Simulation summary

Calculations on ML WS2 supported on Ti2CCl2 with r2SCAN+rVV10 yield a work per unit area to rigidly separate the interface of 0.298 J/m^2, a vertical separation d_z at the interface of 3.23 Å, a contact work function of 4.62 eV and a vacuum-level shift ΔE_vac upon sheet adsorption of 0.134 eV.